Simulation summary

BaLa2Mn6Si6 (barium lanthanum manganese silicide) in I4/mmm; DFT (r2SCAN); bulk modulus B: 64 GPa
Ag2SnCl6 in Pnnm, temperature: 900, bands: hse06, carriers: holes, doping: 19; r2SCAN's bands fitted to HSE06's (with spin-orbit coupling); SOC-included HSE06 gap of the input bands: 2.83 eV